Simulation summary

[MACE-MPA-0+D3(BJ) (machine-learned potential)] 2H-WSe₂: unit-cell volume (6 atoms) = 123.6 Å³
[r²SCAN-L] cubic WNaCs₂F₆ (space group Fm-3m, cubic): cell volume V (Z = 4) = 681.5 Å³
[mBEEF] tetragonal RuRb₂ClBr₅ (space group I4mm, tetragonal) (remark: doubtful: the cell isn't fully relaxed): unit cell volume (18 atoms) = 589.7 Å³, volume per atom = 32.76 Å³
[HSE06] Cs2PdTe2 (space group Immm): volume of the unit cell = 390.8 Å³, number of formula units Z = 2